| Formula | Space group | Case | Theory | Tr(κL)/3 at 300 K from DFT (r2SCAN) and the Boltzmann transport equation [W m⁻¹ K⁻¹] | Lattice thermal conductivity along the least conductive direction at 300 K (dispersion-corrected r2SCAN) [W m⁻¹ K⁻¹] | Anisotropy factor κ_lat(max)/κ_lat(min) at T = 300 K from the BTE with the r2SCAN meta-GGA | Mean relative spectral width of the phonon modes at 300 K from Boltzmann transport theory at the r²SCAN level [%] | Fractional contribution of intermode tunnelling to κph at T = 300 K from the phonon Boltzmann equation in r2SCAN [%] |
|---|---|---|---|---|---|---|---|---|
| tetragonal MgHgTe₂ | #122 | temperature: 300 | Boltzmann equation in r2SCAN+rVV10 | 0.71 | 0.71 | 1.03 | 4.95 | 12.04 |